Task: estimate the r²SCAN+rVV10 result for RhOsSbTeS2 (P21).
Answer: unit cell volume (Z = 2) 221.0 Å³

Q: What does DFT (PBE) give for Fe7Co4Pt3 (P4/mmm)?
A: The unit cell volume is 176.6 Å³, the number of atoms in the cell is 14 and the volume per atom is 12.61 Å³.